Simulation summary

CoRuP$_{2}$ (P2$_{1}$/m, #11)
functional: MACE-MPA-0 (machine-learned potential)
cell volume V (8 atoms): 101.3 Å³
volume per atom: 12.67 Å³